DFT results

| formula | symmetry | functional | remark | result |
|---|---|---|---|---|
| Al2Si2SO5 | Cm, #8 | HISS | - | conventional cell volume (Z = 2) 231.9 Å³ |
| Pr2MnGe2 | P4/mbm | DFT-PBE | - | cell volume 238.8 Å³; number of atoms in the cell 10 |
| GaP | P6_3/mmc, #194 | PBE+D3(BJ) | - | unit cell volume 67.07 Å³; number of atoms in the cell 4 |
| BaMgAg2Al2 | P-3m1 | r²SCAN+SOC | - | unit cell volume (6 atoms) 144.4 Å³ |
| 1T-TaSe2 | P-3m1, #164 | r²SCAN+rVV10 | - | unit-cell volume 66.33 Å³; number of atoms in the cell 3 |
| SnPt5Mg | P4/mmm, #123 | DFT-r2SCAN | - | cell volume V 119.2 Å³; number of formula units Z 1 |
| Y2SeO5 | Aem2, #39 | SevenNet-l3i5+D3(BJ) (machine-learned potential) | - | unit cell volume 930.4 Å³; number of formula units Z 8 |
| In3ZnTi4 | P4/mmm, #123 | DFT-PBEsol | - | unit-cell volume 140.2 Å³; number of atoms in the cell 8 |
| Ta2PdS4Se2 | Cm, #8 | PBE+D3(BJ) | - | unit cell volume (18 atoms) 353.2 Å³ |
| GaNiTi | P-6m2, #187 | DFT-r2SCAN | - | volume of the unit cell (Z = 1) 41.31 Å³ |
| CuSbS2 | P3m1, #156 | DFT (LDA) | - | conventional cell volume (4 atoms) 83.09 Å³ |
| AuPt | R-3m, #166 | EAM (force field) | - | unit-cell volume (hexagonal axes, 6 atoms) 102.6 Å³ |
| AlGaCo2 | P4/mmm, #123 | DFT-r2SCAN | - | volume of the conventional unit cell 45.96 Å³; number of formula units Z 1 |
| fluorite-type In2Au | - | PET-OMat-S (machine-learned potential) | - | unit cell volume 293.6 Å³; number of atoms in the cell 12; volume per atom 24.47 Å³ |
| Ga3MnY2 | P6_3/mmc, #194 | MACE-MPA-0 (machine-learned potential) | - | unit-cell volume (Z = 2) 229.2 Å³ |
| ZnSiP2 | Fdd2 | DFT-r2SCAN | - | volume of the unit cell (32 atoms) 603.7 Å³ |
| Si6C5Ge | P3m1, #156 | rVV10 | - | unit cell volume (12 atoms) 153.6 Å³; volume per atom 12.80 Å³ |
| Zn4Ag5Cu2 | C2/m, #12 | DFT-r2SCAN | - | volume of the unit cell (Z = 2) 330.0 Å³; volume per atom 15.00 Å³ |
| Zn2CdSe3 | P3m1, #156 | Stillinger-Weber (force field) | - | unit cell volume 145.8 Å³; number of atoms in the cell 6 |
| Ni2PI | Cm, #8 | SevenNet-0 (machine-learned potential) | - | unit-cell volume (Z = 2) 141.6 Å³; volume per atom 17.70 Å³ |
| Al3Hf2 | Fdd2, #43 | DFT-r2SCAN | - | cell volume V (40 atoms) 715.9 Å³ |
| Zn3NiS5 | P-6m2 | r²SCAN+rVV10 | - | volume of the conventional unit cell 163.6 Å³; number of atoms in the cell 9; volume per atom 18.18 Å³ |
| ZnBa4 | I4/mmm, #139 | DFT-r2SCAN | - | cell volume 525.5 Å³; number of atoms in the cell 10 |
| AgCs2AsBr6 | P4/mmm, #123 | PET-MAD-S 1.6 (machine-learned potential) | - | unit cell volume (Z = 1) 330.6 Å³ |
| MnO | Cm, #8 | PET-OMat-S (machine-learned potential) | doubtful | volume of the unit cell (Z = 6) 171.4 Å³; volume per atom 14.28 Å³ |
| Sn4AlCu3La2 | P-4m2, #115 | DFT-r2SCAN | - | unit cell volume (Z = 1) 221.5 Å³; volume per atom 22.15 Å³ |
| Zr2Te3Se | Cm | DFT-r2SCAN | - | volume of the conventional unit cell 311.6 Å³; number of atoms in the cell 12 |
| PdNiTe2Se2 | P2/m | DFT (LDA) | - | cell volume V (6 atoms) 120.5 Å³ |
| Ni3PtFeCu | P4mm, #99 | DFT-r2SCAN | - | unit cell volume (6 atoms) 71.16 Å³ |
| Ga3Lu5O12 | P-1, #2 | DFT-HSE06 | - | unit cell volume 227.4 Å³; number of formula units Z 1 |
| IrAsS | Pmn2_1, #31 | DFT-r2SCAN | - | unit cell volume (Z = 2) 101.6 Å³ |
| ZnPd3Ag2 | P4/mmm, #123 | HISS+SOC | - | unit-cell volume 93.41 Å³; number of formula units Z 1 |